Crystal  Space group  Case  Theory  50% thermal conductivity accumulation frequency [1/cm]  90% thermal conductivity accumulation frequency [1/cm]
Ba4In6O13  Iba2  at 300 K  r²SCAN  32  304